| Formula | Symmetry | System | Functional | Surface EA [eV] |
|---|---|---|---|---|
| (001)-oriented triclinic Zn₂Ba₂B₆O₁₃ surface | P-1, #2 | outermost layer Zn, subsurface 2 O, from the bulk band edges | r2SCAN | 1.58 |
| (100)-oriented orthorhombic BiSr₃P surface | Pnma, #62 | outermost layer 2 Sr, subsurface Bi, from the bulk band edges | r2SCAN+rVV10 | 1.43 |
| (100)-oriented orthorhombic HgSr₂AsSb surface | Cmc2₁, #36 | film thickness 4.6 Å | r2SCAN | 3.02 |
| 1T-ZrS2 | P-3m1 | (0001) surface, ending in S over Zr, from the bulk band edges | HSE06 | 5.19 |